DFT results

r²SCAN with HSE06 band edges predicts that a Ti2Ga/GaN(10-10) Schottky junction (remark: this method failed its lab check) has an electron barrier height of 0.65 eV and a hole barrier height of 2.50 eV.
r²SCAN+rVV10 with HSE06 band edges predicts that orthorhombic Cu2ZnSiS4(010) with a cubic ScS(100) overlayer (remark: this method failed a lab check: a barrier's change between two metals on one substrate) has an electron barrier height of 0.274 eV and a hole barrier height of 2.43 eV.
r²SCAN with HSE06 band edges gives a CoZn13/SiGe(001) Schottky junction (remark: this method failed its lab check) an electron barrier height of 0.72 eV and a hole barrier height of 0.31 eV.
r²SCAN+rVV10 with HSE06 band edges gives the Os(0001)–single-layer InSe interface (remark: the sheet didn't stay whole; this method failed a lab check: a barrier's change between two contacts, against spectra) an electron barrier height of 0.954 eV and a hole barrier height of 1.458 eV.
r²SCAN with HSE06 band edges gives a MoN/α-Ga2O3(11-20) Schottky junction (remark: this method failed its lab check) an electron barrier height of 0.32 eV and a hole barrier height of 4.30 eV.
r²SCAN+rVV10 with HSE06 band edges gives K2NiF4-type Ba2ZrS4(001) with a rock-salt NbN(100) overlayer (remark: this method failed a lab check: a barrier's change between two metals on one substrate) an electron barrier height of -0.444 eV and a hole barrier height of 1.81 eV.
r²SCAN with HSE06 band edges gives Mo5Si3 on Si(111), with segregated Ir (remark: this method failed its lab check) an electron barrier height of 0.65 eV and a hole barrier height of 0.47 eV.
r²SCAN with hybrid band edges gives an a-B0.5Hf0.5O1.07N0.46/GaN stack (remark: a learned potential made the glass; this method failed a lab check: barrier for electrons) a conduction-edge offset (barrier for electrons) of 1.955 eV.
r²SCAN predicts that O as an interstitial at the interface of NiGe(212) on Ge(001) (1.55×10¹⁴ per cm²) (remark: another sort of site lies lower; the Fermi level reaches a band edge; an idealized interface; this method failed its lab check) has an electron Schottky barrier height of 0.34 eV and a p-type Schottky barrier height of 0.02 eV.
r²SCAN+rVV10 with HSE06 band edges gives tetragonal Ag4SiO4(110) with a rutile-type IrO2(101) overlayer (remark: this method failed a lab check: a barrier's change between two metals on one substrate) an electron barrier height of 0.476 eV and a hole barrier height of 1.32 eV.
r²SCAN+rVV10 with HSE06 band edges gives orthorhombic LaLuO3(100) with a body-centered cubic Nb(110) overlayer (remark: this method failed a lab check: a barrier's change between two metals on one substrate) an electron barrier height of 2.00 eV and a hole barrier height of 4.56 eV.
r²SCAN+rVV10 with HSE06 band edges predicts that the Pt(111)–single-layer PdS2 interface (remark: the sheet didn't stay whole; this method failed a lab check: a barrier's change between two contacts, against spectra) has an electron barrier height of 0.825 eV and a hole barrier height of 1.412 eV.
r²SCAN+rVV10 with HSE06 band edges predicts that hexagonal perovskite Ba5Nb4O15(0001) with a tetragonal TiAl(101) overlayer (remark: this method failed a lab check: a barrier's change between two metals on one substrate) has an electron barrier height of 0.475 eV and a hole barrier height of 3.63 eV.
r²SCAN with hybrid band edges gives an a-Sn0.9Al0.1O1.95/GaN stack (remark: a learned potential made the glass; this method failed a lab check: barrier for electrons) a conduction-edge offset (barrier for electrons) of -0.88 eV.
r²SCAN+rVV10 with HSE06 band edges predicts that orthorhombic Te2SO7(010) with a cubic HfC(100) overlayer (remark: this method failed a lab check: a barrier's change between two metals on one substrate) has an electron barrier height of 1.50 eV and a hole barrier height of 3.32 eV.
r²SCAN with hybrid band edges predicts that an a-Al2Hf2O7/Ge stack (remark: a learned potential made the glass; this method failed its lab check) has a conduction-edge offset (barrier for electrons) of 3.078 eV and a valence-edge offset (barrier for holes) of 2.946 eV.
r²SCAN with HSE06 band edges predicts that an Yb/H-terminated diamond(111) Schottky junction (remark: this method failed its lab check) has an electron barrier height of 3.67 eV and a hole barrier height of 1.63 eV.
r²SCAN+rVV10 with HSE06 band edges predicts that the Si-ended La2SiO5(010)–Fe(110) interface has an electron barrier height of 2.05 eV.
r²SCAN+rVV10 with HSE06 band edges predicts that cubic GaP(100) with a MgCu2-type YNi2(100) overlayer (remark: this method failed a lab check: a barrier's change between two metals on one substrate) has an electron barrier height of 1.23 eV and a hole barrier height of 0.98 eV.
r²SCAN+rVV10 with HSE06 band edges gives tetragonal Ga2Te5(121) with a hexagonal Mg(10-10) overlayer, lattice match 3 (remark: this method failed a lab check: a barrier's change between two metals on one substrate) an electron barrier height of 0.552 eV and a hole barrier height of 0.943 eV.
r²SCAN+rVV10 with HSE06 band edges predicts that R-3m PdCoO2(0001) on Cmcm MgTi2O5(001) (remark: this method failed a lab check: a barrier's change between two metals on one substrate) has an electron barrier height of 0.98 eV and a hole barrier height of 3.47 eV.
r²SCAN+rVV10 with HSE06 band edges predicts that Fm-3m Ag(111) on R-3c Cr2O3(0001) (remark: this method failed a lab check: a barrier's change between two metals on one substrate) has an electron barrier height of 1.88 eV and a hole barrier height of 2.67 eV.
r²SCAN with HSE06 band edges predicts that a TiSb/GaP(001) Schottky junction (remark: this method failed its lab check) has an electron barrier height of 0.99 eV and a hole barrier height of 1.24 eV.
r²SCAN+rVV10 with HSE06 band edges gives B1 MgO(100) with a tetragonal Ba2Nb5O9(001) overlayer (remark: this method failed a lab check: a barrier's change between two metals on one substrate) an electron barrier height of 3.32 eV and a hole barrier height of 3.37 eV.
r²SCAN with HSE06 band edges predicts that a Bi/GaN(10-10) Schottky junction (remark: this method failed its lab check) has an electron barrier height of 1.17 eV and a hole barrier height of 1.98 eV.
r²SCAN with hybrid band edges gives an a-Ba0.6Al0.4O1.2/4H-SiC stack (remark: a learned potential made the glass; this method failed a lab check: barrier for electrons) a conduction-edge offset (barrier for electrons) of 0.376 eV.
r²SCAN+rVV10 with HSE06 band edges predicts that the Ti-ended PbTiO3(100)–Tl(0001) interface has an electron barrier height of 0.64 eV.
r²SCAN+rVV10 with HSE06 band edges predicts that orthorhombic Sb2Se3(100) with a face-centered cubic Al(100) overlayer (remark: this method failed a lab check: a barrier's change between two metals on one substrate) has an electron barrier height of 0.962 eV and a hole barrier height of 0.379 eV.
r²SCAN+rVV10 with HSE06 band edges gives cubic MgS(100) with a hexagonal Nb4AlC3(0001) overlayer (remark: this method failed a lab check: a barrier's change between two metals on one substrate) an electron barrier height of 0.459 eV and a hole barrier height of 3.38 eV.
r²SCAN with HSE06 band edges predicts that a Zr5Si3/Si(110) Schottky junction, with interfacial P (remark: this method failed its lab check) has an electron barrier height of 0.30 eV and a hole barrier height of 0.82 eV.
r²SCAN with HSE06 band edges gives a ScAg/AlN(000-1) Schottky junction (remark: this method failed its lab check) an electron barrier height of 1.53 eV and a hole barrier height of 4.08 eV.
r²SCAN+rVV10 with HSE06 band edges gives zircon-type ZrSiO4(100) with a cubic RuAl(110) overlayer (remark: this method failed a lab check: a barrier's change between two metals on one substrate) an electron barrier height of 1.90 eV and a hole barrier height of 4.59 eV.